DFT results

PdNbCu3S4 (I222); DFT-HSE06; calculated E_gap 1.6 eV
WTl2O4 (C2); DFT-HSE06; calculated smallest valence-to-conduction band separation at the same k-point 4.51 eV
Li2B3N3Br2 (P321), wavelength: 1064; crystal optics for second-harmonic generation (r2SCAN's bands, shifted to HSE06's gap); Δn(1064 nm) 0.183; minimum phase-matchable second-harmonic wavelength λSH 251 nm
Σ5(310) Rh bicrystal with Y at the boundary; VASP (PBEsol); mean solute segregation energy -2.42 eV per solute; segregation energy ΔE_seg for the least favourably bound solute atom -2.42 eV; eGB 1.19 angstrom
Os4BaAs12 (Im-3); a learned potential, quasi-harmonic to first order, on a structure that the potential relaxed and DFT didn't; orientationally averaged coefficient of linear thermal expansion α at room temperature from a machine-learned interatomic potential 7.4 ppm/K; MLIP-predicted mean CLTE, 300 K to 1000 K 7.8 ppm/K; MLIP-predicted mode-averaged Gruneisen parameter at room temperature 1.50; thermal pressure coefficient αK_T at room temperature (MLIP) 3.14 MPa/K; a-axis CTE at room temperature (MLIP) 7.4 ppm/K; linear thermal expansion coefficient along the b axis at room temperature from a machine-learned potential 7.4 ppm/K
FeMgO2 (Cmc21); r2SCAN+U; mass density 4.69 g cm⁻³
alpha-GeTe, under biaxial strain of +1% in the (0001) plane; DFT-PBE; hole effective mass (harmonic mean over directions) 0.223 m₀; energy relative to the unstrained structure 1.532 meV atom⁻¹; average of the two in-plane principal stresses (tension taken as positive) 0.851 GPa; vs observed: GeTe (R3m): hole mass 0.3 m_e (2e+20 carriers per cm³, density-of-states)
Al6GaP7 (Cm), under biaxial strain of -1% in the (010) plane; mBJ; calculated minimum direct band gap 2.582 eV
Ag3Rb2P2 (P3m1); DFT-r2SCAN; formation energy per atom -0.3 eV per atom
reidite (ZrSiO4); r2SCAN, of the electrons alone, at long wavelengths; refractive index 2.055; optical birefringence 0.011; vs observed: ZrSiO4 (zircon): refractive index 1.923 (at 589 nm, birefringent); ZrSiO4 (zircon, I41/amd): size of the birefringence 0.059 (at 589 nm, high type)
Al8C3Si3 (P1), neutral vacant carbon site (site 3 of 3), 28 atoms/cell; PW91; DOS within ~0.4 eV of EF 0.262 states/eV per atom
CdTe, +2% (001) biaxial strain, out-of-plane dimension fixed; DFT-PBEsol; lowest zone-center optical phonon frequency (negative if imaginary) 131.0 cm^-1
BiRb3O4 (Pmn21); r2SCAN+rVV10; formation energy per atom -1.4 eV per atom
WB3P5 (P63mc); DFT-r2SCAN; net spin moment 0.0 Bohr magnetons per atom
Ra3Au (P-3m1); PBEsol with the coupling to phonons; Sommerfeld coefficient 14.72 mJ/(mol K²)
RhLiSeS (P3m1); DFT-HSE06; calculated smallest valence-to-conduction band separation at the same k-point 1.91 eV
α-Li2O, under biaxial strain of -2% in the (001) plane; DFT-PBEsol; lowest zone-center optical phonon frequency (negative if imaginary) 474.2 cm^-1; average κL at room temperature 25.35 W/m·K; c-axis component of the lattice thermal conductivity tensor at room temperature 26.25 W/m·K; average lattice thermal conductivity of the isotopically pure crystal at room temperature 26.34 W/m·K
chalcopyrite GaCuS2; r2SCAN, without spin-orbit coupling; me* 0.19 m₀; vs observed: electron mass 0.13 m_e (phase-shift-difference)
2H-SiC(11-20) surface (P63mc), H-terminated 9.3 Å slab; PBE0@PBE; E_vac − E_CBM 1.6 eV
Cr4GaS8 (F-43m); DFT-PBE; max. atomic moment 2.23 Bohr magnetons; saturation magnetisation μ_0M_s 0.00 T; absolute DOS spin polarization at EF 0.0 %; energy by which FM order is favored over the best competing order -14 meV per magnetic atom
ordered AlP0.5As0.5 (P3m1); PBE+D2; calculated E_gap 1.7 eV
ordered Hg0.2Zn0.8Te (Imm2); DFT-HSE06; calculated E_gap 1.6 eV
TcRe2B4C (P-6m2); time-dependent LDA; position of the main maximum of −Im(1/ε) in TD-DFT 28.4 eV
LuLi3F6 (C2); r2SCAN+rVV10; ε(0) 8